r2SCAN meta-GGA run on Ge₂CSi₃N₈ in Pm, no. 6 finished: cell volume = 144.3 Å³, number of atoms in the cell = 14, volume per atom = 10.30 Å³